Simulation summary

| Crystal | Functional | Remark | Result |
|---|---|---|---|
| GaN covered by amorphous Al0.9Sc0.1O1.5 | r2SCAN with hybrid band edges | a learned potential made the glass | hole barrier height 1.421 eV |
| NiW on amorphous Al2O3 | r2SCAN with HSE06 band edges | a learned potential made the glass; doubtful | Schottky barrier height for holes 4.17 eV |
| monolayer BiOI on Au(100) | r2SCAN+rVV10 with HSE06 band edges | this method failed a lab check: a barrier's change between two contacts, against spectra | Schottky barrier height for holes 2.35 eV |
| 4H-SiC covered by amorphous Ge0.7Si0.3O1.71N0.19 | r2SCAN with hybrid band edges | a learned potential made the glass | hole barrier height 2.466 eV |